glassy Si₅₈N₂₉C₈H₅ (2.353 g/cc) by r2SCAN+rVV10 (remark: a learned potential made the glass) => vibrational entropy at 300 K 1.60 k_B per atom, zero-point energy 96.3 meV/atom
glassy (TiO₂)₀.₉₀₇(Ta₂O₅)₀.₀₉₃ by r2SCAN+rVV10 (remark: a learned potential made the glass) => vibrational entropy at 300 K 2.10 k_B per atom, zero-point energy 74.3 meV/atom
glassy Hf₀.₆₅Ba₀.₃₅O₀.₉₈₆N₀.₄₄₃ by r2SCAN+rVV10 (remark: a learned potential made the glass) => vibrational entropy at 300 K 2.99 k_B per atom, zero-point energy 58.8 meV/atom
glassy (Ga₂O₃)₀.₂₀₄(GeO₂)₀.₄₀₈(In₂O₃)₀.₂₀₄(ZnO)₀.₁₈₃ by r2SCAN+rVV10 (remark: a learned potential made the glass) => vibrational entropy at 300 K 2.44 k_B per atom, zero-point energy 69.4 meV/atom